BeZn3Te4 (space group P-4m2)
functional: SevenNet-0 (machine-learned potential)
volume of the conventional unit cell (8 atoms): 222.3 Å³

trigonal GeWS2Se2 (space group P-3m1, #164)
functional: LDA
volume of the conventional unit cell: 112.9 Å³
number of formula units Z: 1
volume per atom: 18.82 Å³

tetragonal bismuth fluoride BiF4 (space group I4_1/amd, #141)
functional: r2SCAN
volume of the conventional unit cell (Z = 4): 285.0 Å³

monoclinic Ca-Pd-Cu compound Ca3PdCu (space group P2_1/m, #11)
functional: r2SCAN
volume of the conventional unit cell: 260.4 Å³
number of formula units Z: 2

orthorhombic Zn-Al compound ZnAl3 (space group Cmmm, #65)
functional: PBEsol
volume of the conventional unit cell: 126.0 Å³
number of formula units Z: 2

WOsB2 (space group Pmc21)
functional: r2SCAN
volume of the conventional unit cell: 80.96 Å³
number of formula units Z: 2

monoclinic Sm2Mn3Sb4S12 (space group C2/m, #12)
functional: r2SCAN0
volume of the conventional unit cell (Z = 2): 940.4 Å³
volume per atom: 22.39 Å³

tetragonal Cu-Co-Al compound CuCoAl2 (space group P4/mmm, #123)
functional: LDA
volume of the conventional unit cell (4 atoms): 46.93 Å³
volume per atom: 11.73 Å³